Calculated properties

crystal & space group & method & remark & highest phonon wavenumber at q = 0 (without LO–TO splitting) [cm-1] \\
\hline
Cs2MnP2O7 & Pnma & r²SCAN+U & without LO-TO splitting & 1200 \\
CaSc2ZrO6 & R3 & r²SCAN+D3(BJ) & without LO-TO splitting & 668 \\
CaMnO3 & R-3 & r²SCAN+U & without LO-TO splitting & 669 \\
Sr2NiCuSb2 & P-6m2 & SevenNet-l3i5 (machine-learned potential) & without LO-TO splitting & 168 \\